Computed values

Formula & Symmetry & System & Functional & Remark & Result & experiment \\
\hline
RhCrNiO$_{4}$ & Imma & - & r²SCAN+U & - & net moment 0.14 μB/atom & - \\
CoSr$_{2}$SbO$_{6}$ & C2/m & (111) face, top layer 2 O, then O, from the bulk band edges & HSE06 & - & surface electron affinity 4.46 eV & - \\
hexavanadium tridecaoxide & Cm & - & r2SCAN & - & Curie temperature 209 K; mean field temperature 615 K; Curie Weiss temperature 396 K & - \\
Al$_{2}$Cd$_{2}$Hf$_{8}$N$_{5}$ & R3m & - & r2SCAN & - & energy of formation -1.22 eV/atom & - \\
Ga$_{5}$As$_{3}$Se$_{3}$ & Pmm2 & - & HSE06 & - & theoretical band gap 1.47 eV & Ga2.5As1.5Se1.5 (alloy, sphalerite, F-43m): band gap = 1.6 eV (conductivity and Hall vs temperature) \\
CdCaSi & P4/nmm & - & BEEF-vdW & - & density of states within about 0.4 eV of the Fermi level 0.224 states/eV per atom & - \\
a-Te-Sb-Sn-S (19 at.% Sb, 11 at.% Sn and 6 at.% S, balance Te) & - & - & r²SCAN+rVV10 & a learned potential made the glass & density 5.804 g/cm³; Young's modulus 23.039 GPa; mean coordination 2.763; mean bond length 2.894 Å; formation energy -0.026 eV/atom & - \\
SrCu2GaF8 & P-1 & - & r²SCAN+U & - & electrons per atom (filled shells, F 2p) 5.7; band centre from the Fermi level (filled shells, F 2p) -5.70 eV & - \\
Ga$_{3}$InP$_{3}$As & R3m & - & r2SCAN & - & lowest optical phonon at the zone centre (negative if imaginary) 46.31 cm⁻¹; mean lattice thermal conductivity at 300 K 21.79 W/(m K); lattice thermal conductivity across the c axis at 300 K 26.06 W/(m K); mean lattice thermal conductivity at 300 K with a single isotope of each element 22.41 W/(m K) & - \\
BiTe$_{2}$ & C2/m & - & r²SCAN+rVV10 & - & energy of formation -0.18 eV/atom & - \\
CsCl-type cobalt monosilicide & - & +4.5% shear strain between [001] and [110] & PET-OMat-S (machine-learned potential) & - & energy relative to the unstrained cell 5.532 meV/atom; shear stress 3.705 GPa & - \\
MoBaF$_{5}$ & P2$_{1}$2$_{1}$2$_{1}$ & - & r²SCAN+U & - & mean spins with what they induce (Mo) 3 μB & - \\